First-principles data

Q: What does DFT (r2SCAN) give for TlAgS (space group Pnma)?
A: The B is 29.2 GPa.

Task: estimate the r²SCAN+rVV10 result for monoclinic Co1 Sn3 Te1 (space group P2_1).
Answer: B 64.0 GPa

Q: What does DFT (r2SCAN) give for Pd12Au3Ge (space group P4/mmm)?
A: The B is 176 GPa.

Task: estimate the DFT (r2SCAN) result for Cs2KScF6 (space group Fm-3m).
Answer: B 38.0 GPa